Task: estimate the B3LYP result for trigonal CsTa3O6(SeO3)2 (P-3m1).
Answer: unit cell volume 298.4 Å³ and number of formula units Z 1